DFT results

BaReN3 (C2/c) by r²SCAN, averaged at 300 K, over all directions → average hole effective mass 5.34 m_0